Computed values

MACE-MPA-0 (machine-learned potential) run on Pb2ZrSnO6 (space group P4mm) finished: unit cell volume = 147.5 Å³, number of atoms in the cell = 10, volume per atom = 14.75 Å³
PBEsol run on InAl4BN6 (space group Cm) finished: unit cell volume = 251.8 Å³, number of atoms in the cell = 24
PBE run on BaNaCuO2 (space group C2/c) finished: conventional cell volume (Z = 4) = 362.0 Å³
MACE-MPA-0 (machine-learned potential) run on GaLuO3 (space group Cmcm) finished: unit cell volume (Z = 4) = 211.2 Å³
PET-OMAD-S (machine-learned potential) run on TaSiC2 (space group P3m1) finished: volume of the unit cell (Z = 1) = 48.88 Å³
PBEsol run on Co2NiPtB4 (space group Cm) finished: cell volume (16 atoms) = 135.1 Å³
PBEsol run on K2Na2OSe (space group P4mm) finished: cell volume (Z = 1) = 133.4 Å³, volume per atom = 22.23 Å³
PBEsol run on ε-Bi2O3 finished: cell volume = 349.1 Å³, number of atoms in the cell = 20, volume per atom = 17.46 Å³
PBE run on Pt2Mo-type MoNi2 finished: unit cell volume = 74.23 Å³, number of formula units Z = 2
HSE06 run on Ba4InNbO8 (space group Cmmm) finished: volume of the unit cell = 460.3 Å³, number of atoms in the cell = 28, volume per atom = 16.44 Å³
PET-MAD-S 1.6 (machine-learned potential) run on In2AlGa2P3S3 (space group Pmm2) finished: volume of the conventional unit cell = 255.1 Å³, number of formula units Z = 1, volume per atom = 23.19 Å³
r²SCAN run on AgCrS2 (space group Fd-3m) finished: cell volume V = 1105 Å³, number of formula units Z = 16, volume per atom = 17.27 Å³
r2SCAN+U run on La7Ni8ScO16(O2)8 (space group P1) finished: volume of the unit cell = 608.2 Å³, number of atoms in the cell = 48
PBEsol run on Mo4As5P (space group Cm) finished: unit cell volume = 329.7 Å³, number of formula units Z = 2
r2SCAN+rVV10 run on Fe6C3N2 (space group R-3m) finished: unit cell volume (hexagonal axes, Z = 3) = 296.5 Å³
r²SCAN run on wadeite-type K2TiSi3O9 finished: conventional cell volume = 396.0 Å³, number of formula units Z = 2